Simulation summary

r2SCAN run on YbAg2 (Imma) finished: CIE 1976 lightness = 88, CIELAB a* = -4, color parameter b* = 0.00, C* = 4
r2SCAN run on SrRh2Sb (R-3m) finished: CIE 1976 lightness = 69, CIELAB a* = 11, color parameter b* = -5, C* = 12
r2SCAN run on DyNiGe3 (Cmmm) finished: CIE 1976 lightness = 79, CIELAB a* = 0.00, color parameter b* = 4, C* = 4
r2SCAN run on FeCoIr3 (R3m) finished: CIE 1976 lightness = 88, CIELAB a* = 1, color parameter b* = 4, C* = 4
r2SCAN+rVV10 run on Ag4Bi3GeTe8 (R-3m) finished: CIE 1976 lightness = 87, CIELAB a* = -2, color parameter b* = -2, C* = 3
r2SCAN run on HfNiGa4 (Cmcm) finished: CIE 1976 lightness = 82, CIELAB a* = -1, color parameter b* = 1, C* = 1
r2SCAN run on ScMgCo (Cmcm) finished: CIE 1976 lightness = 81, CIELAB a* = 0.00, color parameter b* = 3, C* = 4
r2SCAN run on LuNi (Pnma) finished: CIE 1976 lightness = 80, CIELAB a* = 1, color parameter b* = 4, C* = 4
r2SCAN run on CaLa2Mg3 (P4/mmm) finished: CIE 1976 lightness = 82, CIELAB a* = -1, color parameter b* = 3, C* = 3
r2SCAN run on NbCu2Zn (P4/mmm) finished: CIE 1976 lightness = 76, CIELAB a* = 5, color parameter b* = -1, C* = 5
r2SCAN run on Ti4GaN2 (Cmcm) finished: CIE 1976 lightness = 75, CIELAB a* = 1, color parameter b* = -1, C* = 1
r2SCAN+rVV10 run on Zr4PTe4 (C2/m) finished: CIE 1976 lightness = 74, CIELAB a* = -1, color parameter b* = 7, C* = 7
r2SCAN run on LaCo2Si (Cmcm) finished: CIE 1976 lightness = 79, CIELAB a* = -2, color parameter b* = 7, C* = 7
r2SCAN run on Sc3Ir (Immm) finished: CIE 1976 lightness = 75, CIELAB a* = -1, color parameter b* = 6, C* = 6
r2SCAN+rVV10 run on PtRhTe4 (P2/m) finished: CIE 1976 lightness = 81, CIELAB a* = -1, color parameter b* = -1, C* = 2
r2SCAN run on AgGa4Sn (C2/m) finished: CIE 1976 lightness = 91, CIELAB a* = 1, color parameter b* = 0.00, C* = 1
r2SCAN run on CaAg3Al2 (Cmmm) finished: CIE 1976 lightness = 79, CIELAB a* = 2, color parameter b* = 5, C* = 6
r2SCAN run on Y4CNS2 (P-3m1) finished: CIE 1976 lightness = 59, CIELAB a* = -1, color parameter b* = -1, C* = 1
r2SCAN run on La6IrGe2 (P-62m) finished: CIE 1976 lightness = 76, CIELAB a* = 3, color parameter b* = 2, C* = 4
r2SCAN run on Ba2Ni2Sn2N (C2/m) finished: CIE 1976 lightness = 72, CIELAB a* = 1, color parameter b* = 3, C* = 4
r2SCAN run on HoCoGe2 (Cmcm) finished: CIE 1976 lightness = 69, CIELAB a* = 4, color parameter b* = -2, C* = 5
r2SCAN run on YScCu2 (Amm2) finished: CIE 1976 lightness = 79, CIELAB a* = 3, color parameter b* = 13, C* = 13
r2SCAN run on MgRhAl3 (Pnma) finished: CIE 1976 lightness = 84, CIELAB a* = 1, color parameter b* = 2, C* = 2
r2SCAN run on CaRuAl4Si2 (P4/mmm) finished: CIE 1976 lightness = 75, CIELAB a* = 1, color parameter b* = 2, C* = 2